First-principles data

According to r2SCAN+rVV10 with HSE06 band edges, a film of cubic ZnS(110) on KNO₃(11-20) has a VBO (ZnS − KNO₃) of 2.14 eV and a CBO (ZnS − KNO₃) of 0.49 eV.

At the r2SCAN+rVV10 with HSE06 band edges level, a film of BaMoO₄(001) on AgScO₂(0001) shows a VBO (BaMoO₄ − AgScO₂) of -3.88 eV and a CBO (BaMoO₄ − AgScO₂) of -1.88 eV.

According to r2SCAN+rVV10 with HSE06 band edges, a film of CaTe(100) on TlErS₂(0001) (remark: 4f levels left out) has a VBO (CaTe − TlErS₂) of -0.50 eV and a CBO (CaTe − TlErS₂) of -0.29 eV.

At the r2SCAN+rVV10 with HSE06 band edges level, a film of BaCu₂O₂(112) on CaF₂(111) shows a VBO (BaCu₂O₂ − CaF₂) of 4.95 eV and a CBO (BaCu₂O₂ − CaF₂) of -1.95 eV.

According to r2SCAN+rVV10 with HSE06 band edges, a film of SrCl₂(110) on BaSnO₃(110), fit 2 has a VBO (SrCl₂ − BaSnO₃) of -0.564 eV and a CBO (SrCl₂ − BaSnO₃) of 3.50 eV.

At the r2SCAN+rVV10 with HSE06 band edges level, a film of CaF₂(111) on SiO₂(101) (P4₁2₁2) shows a VBO (CaF₂ − SiO₂) of -0.843 eV and a CBO (CaF₂ − SiO₂) of 1.09 eV.

At the r2SCAN+rVV10 with dielectric-dependent hybrid r2SCAN band edges level, a film of cubic CuI(110) on GaSb(110) (remark: not checked against measurements) shows a VBO (CuI − GaSb) of -0.97 eV and a CBO (CuI − GaSb) of 1.39 eV.

At the r2SCAN+rVV10 with HSE06 band edges level, a film of NaF(100) on cubic ZrO₂(111) shows a VBO (NaF − ZrO₂) of -2.32 eV and a CBO (NaF − ZrO₂) of 1.52 eV.

At the r2SCAN+rVV10 with HSE06 band edges level, a film of InSe(0001) (P-6m2) on cubic CdS(111)A shows a VBO (InSe − CdS) of -0.192 eV and a CBO (InSe − CdS) of -1.20 eV.

According to HSE06, a film of AgInS₂(110) on AlInP₂(100) [zincblende (110)], fit 3 (remark: this method missed its lab check) has a VBO (AgInS₂ − AlInP₂) of -0.33 eV and a CBO (AgInS₂ − AlInP₂) of -1.05 eV.

According to r2SCAN+rVV10 with HSE06 band edges, a film of TeO₃(0001) on As₂Te₃(100) has a VBO (TeO₃ − As₂Te₃) of -3.22 eV and a CBO (TeO₃ − As₂Te₃) of -0.741 eV.

According to r2SCAN+rVV10 with HSE06 band edges, R3m BaTiO3(11-20) on F-43m SiGe(110) has a VBO (BaTiO₃ − SiGe) of -3.47 eV and a CBO (BaTiO₃ − SiGe) of -0.81 eV.

According to r2SCAN+rVV10 with HSE06 band edges, a film of BaZrO₃(100) on As₂Se₃(010) has a VBO (BaZrO₃ − As₂Se₃) of -0.978 eV and a CBO (BaZrO₃ − As₂Se₃) of 1.74 eV.

According to r2SCAN+rVV10 with dielectric-dependent hybrid r2SCAN band edges, F-43m CuI(110) on F-43m ZnTe(110) (remark: not checked against measurements) has a VBO (CuI − ZnTe) of -0.07 eV and a CBO (CuI − ZnTe) of 0.57 eV.

At the r2SCAN+rVV10 with HSE06 band edges level, a film of Cu₂HgGeS₄(001) on MgAl₂O₄(100) shows a VBO (Cu₂HgGeS₄ − MgAl₂O₄) of 3.11 eV and a CBO (Cu₂HgGeS₄ − MgAl₂O₄) of -3.08 eV.

According to r2SCAN+rVV10 with HSE06 band edges, Fm-3m NaH(100) on C2/m Lu2Si2O7(110) has a VBO (NaH − Lu₂Si₂O₇) of 2.13 eV and a CBO (NaH − Lu₂Si₂O₇) of 0.30 eV.

According to r2SCAN+rVV10 with HSE06 band edges, a film of SrSb₂O₆(11-20) on ThO₂(111) has a VBO (SrSb₂O₆ − ThO₂) of -0.491 eV and a CBO (SrSb₂O₆ − ThO₂) of -1.67 eV.

According to r2SCAN+rVV10 with HSE06 band edges, a film of AgAlS₂(110) on Si(110), fit 2 (remark: this method missed its lab check) has a VBO (AgAlS₂ − Si) of -1.63 eV and a CBO (AgAlS₂ − Si) of 0.45 eV.

According to r2SCAN+rVV10 with HSE06 band edges, a film of cubic CdS(110) on hexagonal BN(0001) has a VBO (CdS − BN) of 0.24 eV and a CBO (CdS − BN) of -3.17 eV.

According to r2SCAN+rVV10, a film of Si(110) on AlGaAs₂(100) [zincblende (110)], fit 2 (remark: not checked against measurements) has a VBO (Si − AlGaAs₂) of 0.10 eV and a CBO (Si − AlGaAs₂) of -0.52 eV.

At the r2SCAN+rVV10 with HSE06 band edges level, I4/mmm Ba2HfS4(101) on R3c LiTaO3(11-20) shows a VBO (Ba₂HfS₄ − LiTaO₃) of 2.59 eV and a CBO (Ba₂HfS₄ − LiTaO₃) of -1.03 eV.

According to r2SCAN+rVV10 with HSE06 band edges, I-42d CuAlS2(101) on C2/c BiO2(100) has a VBO (CuAlS₂ − BiO₂) of 1.49 eV and a CBO (CuAlS₂ − BiO₂) of 2.31 eV.

According to r2SCAN+rVV10 with HSE06 band edges, P-3m1 SnS2(0001) on R-3m Bi2Te2Se(0001) has a VBO (SnS₂ − Bi₂Te₂Se) of -1.82 eV.

At the r2SCAN+rVV10 with HSE06 band edges level, a film of tetragonal BaTiO₃(110) on Pb₂O₃(100) shows a VBO (BaTiO₃ − Pb₂O₃) of -1.16 eV and a CBO (BaTiO₃ − Pb₂O₃) of 0.14 eV.

At the r2SCAN+rVV10 with HSE06 band edges level, a film of SrTa₂O₆(001) on Bi₂Sn₂O₇(110) shows a VBO (SrTa₂O₆ − Bi₂Sn₂O₇) of -0.573 eV.

According to r2SCAN+rVV10 with HSE06 band edges, a film of CuSbS₂(001) on ZnO(10-10) has a VBO (CuSbS₂ − ZnO) of 1.66 eV and a CBO (CuSbS₂ − ZnO) of 0.779 eV.

At the r2SCAN+rVV10 with HSE06 band edges level, a film of SnSb₂Te₄(0001) on K₂O(111) shows a VBO (SnSb₂Te₄ − K₂O) of 0.45 eV and a CBO (SnSb₂Te₄ − K₂O) of -2.55 eV.

At the r2SCAN+rVV10 with HSE06 band edges level, Cmcm Ca3VN3(100) on I-42m Zr3GeO8(001) shows a VBO (Ca₃VN₃ − Zr₃GeO₈) of 4.24 eV and a CBO (Ca₃VN₃ − Zr₃GeO₈) of 0.43 eV.

According to r2SCAN+rVV10 with HSE06 band edges, a film of rhombohedral Ga₂O₃(01-12) on ZnO(10-10) has a VBO (Ga₂O₃ − ZnO) of -1.13 eV and a CBO (Ga₂O₃ − ZnO) of 0.98 eV.

According to r2SCAN+rVV10 with HSE06 band edges, P21/c LaTaO4(100) on P-43m Cu3TaS4(110) has a VBO (LaTaO₄ − Cu₃TaS₄) of -1.90 eV and a CBO (LaTaO₄ − Cu₃TaS₄) of 0.26 eV.

At the r2SCAN+rVV10 with HSE06 band edges level, Fd-3m Si(110) on Ia-3 Gd2O3(110) (remark: 4f levels left out) shows a VBO (Si − Gd₂O₃) of 3.71 eV and a CBO (Si − Gd₂O₃) of -0.563 eV. In experiments on the interface of Si with Gd2O3, the valence band offset is 2.2 eV (Si's edge is the higher, film, XPS) and the conduction band offset is 3.1 eV (Gd2O3's edge is the higher, film, XPS).

At the r2SCAN+rVV10 with HSE06 band edges level, a film of Ca₂SnO₄(010) on KN₃(112) shows a VBO (Ca₂SnO₄ − KN₃) of -0.07 eV and a CBO (Ca₂SnO₄ − KN₃) of -1.12 eV.